Computed values

According to HSE06 hybrid DFT, Hg3CdS2Te2 [Amm2] (remark: doubtful: the gap is so narrow that the bands may be inverted) has a hole effective mass (harmonic mean over directions) of 0.075 m₀.
At the r2SCAN+rVV10 level, a pair of Al_Ga and Ga_Al antisite defects in Al4GaSb5 [Imm2] (charge: 0) shows an antisite pair formation energy (nearby sites) of 0.00 eV.
At the r2SCAN meta-GGA level, the (031) surface of zinc orthovanadate [P21/c] shows a surface energy of 0.66 J/m².
At the r2SCAN+U level, CrNb3P6O24 [R3] (at 300 K) shows a 100 × F_cubic/F_harmonic at classical thermal displacements of 13.